Ta5Al3 in C2/m | DFT (r2SCAN) | avg. Bader vol. (Ta): 18.8 Å3
La2Au4InGa3 in No. 115 | DFT (r2SCAN) | avg. Bader vol. (La): 22.8 Å3 | avg. Bader vol. (Au): 25.6 Å3 | avg. Bader vol. (In): 19.9 Å3 | avg. Bader vol. (Ga): 16.2 Å3
RbHgScCl6 in No. 163 | r2SCAN+rVV10 | avg. Bader vol. (Rb): 29.0 Å3 | avg. Bader vol. (Hg): 19.8 Å3 | avg. Bader vol. (Sc): 9.7 Å3 | avg. Bader vol. (Cl): 33.4 Å3
Ag6Au5Sn in No. 71 | DFT (r2SCAN) | avg. Bader vol. (Ag): 16.3 Å3 | avg. Bader vol. (Au): 19.6 Å3 | avg. Bader vol. (Sn): 18.6 Å3
ScZrS2 in No. 160 | DFT (r2SCAN) | avg. Bader vol. (Sc): 10.6 Å3 | avg. Bader vol. (Zr): 15.6 Å3 | avg. Bader vol. (S): 22.5 Å3
Sr5Ga2Sn5 in No. 12 | DFT (r2SCAN) | avg. Bader vol. (Sr): 22.0 Å3 | avg. Bader vol. (Ga): 26.7 Å3 | avg. Bader vol. (Sn): 44.8 Å3
Pd4SnGe in No. 62 | DFT (r2SCAN) | avg. Bader vol. (Pd): 16.9 Å3 | avg. Bader vol. (Sn): 16.6 Å3 | avg. Bader vol. (Ge): 12.6 Å3
V2O3(OH)2 in C2/m | r2SCAN+U+rVV10 | avg. Bader vol. (V): 7.0 Å3 | avg. Bader vol. (O): 13.7 Å3 | avg. Bader vol. (H): 1.4 Å3
Zr2RhB6 in No. 55 | DFT (r2SCAN) | avg. Bader vol. (Zr): 11.7 Å3 | avg. Bader vol. (Rh): 13.7 Å3 | avg. Bader vol. (B): 8.5 Å3
LaScRh in No. 129 | DFT (r2SCAN) | avg. Bader vol. (La): 25.8 Å3 | avg. Bader vol. (Sc): 12.4 Å3 | avg. Bader vol. (Rh): 33.5 Å3
Ba2Ag15Sn2 in R-3m | DFT (r2SCAN) | avg. Bader vol. (Ba): 26.3 Å3 | avg. Bader vol. (Ag): 20.3 Å3 | avg. Bader vol. (Sn): 23.8 Å3
Ir2Ge5 in No. 15 | DFT (r2SCAN) | avg. Bader vol. (Ir): 20.3 Å3 | avg. Bader vol. (Ge): 15.5 Å3
La2CuSn in P21/m | DFT (r2SCAN) | avg. Bader vol. (La): 27.3 Å3 | avg. Bader vol. (Cu): 24.8 Å3 | avg. Bader vol. (Sn): 37.3 Å3
YMg6Ti in No. 123 | DFT (r2SCAN) | avg. Bader vol. (Y): 23.5 Å3 | avg. Bader vol. (Mg): 19.8 Å3 | avg. Bader vol. (Ti): 41.1 Å3
Cu2CoO3 in Pmmn | r2SCAN+U | avg. Bader vol. (Cu): 9.7 Å3 | avg. Bader vol. (Co): 9.2 Å3 | avg. Bader vol. (O): 10.8 Å3
CrTi3V2(PO4)6 in R3 | r2SCAN+U | avg. Bader vol. (Cr): 7.6 Å3 | avg. Bader vol. (Ti): 7.2 Å3 | avg. Bader vol. (V): 11.9 Å3 | avg. Bader vol. (P): 2.8 Å3 | avg. Bader vol. (O): 15.2 Å3
AcHgIO6 in No. 149 | DFT (r2SCAN) | avg. Bader vol. (Hg): 19.1 Å3 | avg. Bader vol. (Ac): 23.6 Å3 | avg. Bader vol. (I): 8.4 Å3 | avg. Bader vol. (O): 15.0 Å3
Ba3RhAg2 in Pnma | DFT (r2SCAN) | avg. Bader vol. (Ba): 32.7 Å3 | avg. Bader vol. (Rh): 29.6 Å3 | avg. Bader vol. (Ag): 38.5 Å3
PdPt2F9 in No. 5 | DFT (r2SCAN) | avg. Bader vol. (Pd): 17.7 Å3 | avg. Bader vol. (Pt): 12.8 Å3 | avg. Bader vol. (F): 13.4 Å3
Ti4ZnSn in No. 12 | DFT (r2SCAN) | avg. Bader vol. (Ti): 14.4 Å3 | avg. Bader vol. (Zn): 19.3 Å3 | avg. Bader vol. (Sn): 26.4 Å3
Hf2SbTe2 in No. 166 | r2SCAN+rVV10 | avg. Bader vol. (Hf): 15.4 Å3 | avg. Bader vol. (Sb): 32.0 Å3 | avg. Bader vol. (Te): 38.9 Å3
SrPt3Zn2 in No. 191 | DFT (r2SCAN) | avg. Bader vol. (Sr): 17.9 Å3 | avg. Bader vol. (Pt): 22.2 Å3 | avg. Bader vol. (Zn): 12.2 Å3
LaY3Ni8 in R3m | DFT (r2SCAN) | avg. Bader vol. (La): 19.6 Å3 | avg. Bader vol. (Y): 14.5 Å3 | avg. Bader vol. (Ni): 15.2 Å3
Sr2Ag3RuO6 in No. 12 | DFT (r2SCAN) | avg. Bader vol. (Ag): 24.2 Å3 | avg. Bader vol. (Sr): 16.9 Å3 | avg. Bader vol. (Ru): 10.0 Å3 | avg. Bader vol. (O): 13.7 Å3